{"formula": "thallium zirconium tantalum oxide (TlZrTaO6)", "sg": "P42nm", "xc": "DFT-HSE06", "computed direct band gap [eV]": 3.32, "computed band gap with SOC [eV]": 3.34, "computed direct gap Eg,dir with spin-orbit coupling included [eV]": 3.34}
{"formula": "copper molybdenum telluride (Cu2MoTe4)", "sg": "I-42m", "xc": "DFT-HSE06", "computed direct band gap [eV]": 0.99, "computed band gap with SOC [eV]": 0.70, "computed direct gap Eg,dir with spin-orbit coupling included [eV]": 0.91}
{"formula": "C6H2O2F4", "sg": "P21/c", "xc": "DFT-HSE06", "computed direct band gap [eV]": 4.34, "computed band gap with SOC [eV]": 4.27}
{"formula": "GaGeSe", "sg": "P-3m1", "xc": "r²SCAN+D4", "computed direct band gap [eV]": 0.45}
{"formula": "langbeinite-type Tl2Mg2Mo3O12", "xc": "DFT-HSE06", "computed direct band gap [eV]": 5.24, "computed band gap with SOC [eV]": 4.97, "computed direct gap Eg,dir with spin-orbit coupling included [eV]": 4.97}
{"formula": "CaBiO(PO4)", "sg": "P-1", "xc": "DFT-HSE06", "computed direct band gap [eV]": 4.91}
{"formula": "C15H10MnO7", "sg": "C2/c", "xc": "DFT-HSE06", "computed direct band gap [eV]": 2.59}
{"formula": "HgGa2I2", "sg": "R-3m", "xc": "r²SCAN+rVV10", "computed direct band gap [eV]": 1.61, "computed band gap with SOC [eV]": 0.26}
{"formula": "FeB2O4", "sg": "P-1", "xc": "DFT-HSE06", "computed direct band gap [eV]": 4.01}
{"formula": "Na3Li3MnBr8", "sg": "R-3m", "xc": "DFT-HSE06", "computed direct band gap [eV]": 4.98}
{"formula": "potassium sodium scandium chloride (K2NaScCl6)", "sg": "P21/c", "xc": "DFT-HSE06", "computed direct band gap [eV]": 5.78, "computed band gap with SOC [eV]": 5.76}
{"formula": "YAuOSe", "sg": "P4/nmm", "xc": "DFT-HSE06", "computed direct band gap [eV]": 1.30, "computed band gap with SOC [eV]": 1.22, "computed direct gap Eg,dir with spin-orbit coupling included [eV]": 1.22}
{"formula": "C13H13ClCuN2O2", "sg": "P-1", "xc": "DFT-HSE06", "computed direct band gap [eV]": 2.37}
{"formula": "thallium zinc iron fluoride (Tl2ZnFeF6)", "sg": "Immm", "xc": "DFT-HSE06", "computed direct band gap [eV]": 3.20, "computed band gap with SOC [eV]": 3.04}
{"formula": "strontium chromium phosphide (Sr3CrP3)", "sg": "Cmce", "xc": "DFT-HSE06", "computed direct band gap [eV]": 0.74}
{"formula": "magnesium mercury fluoride (Mg2HgF6)", "sg": "P-31m", "xc": "DFT-HSE06", "computed direct band gap [eV]": 5.76, "computed band gap with SOC [eV]": 4.91, "computed direct gap Eg,dir with spin-orbit coupling included [eV]": 5.58}